Simulation summary

monoclinic Cs1 Cu1 Se4 Ti1 Zn1 (#3) | HSEsol | calculated lowest direct bandgap: 2.55 eV | calculated band-gap energy (incl. SOC): 2.51 eV | mass density: 4.23 g cm⁻³ | E_compound − E_competing phases: 29 meV per atom